DFT results

With r²SCAN, we obtain for Ba5Mg4In4 (No. 87) a minimum Mg–In interatomic distance of 2.98 Å and a minimum Ba–In interatomic distance of 3.54 Å.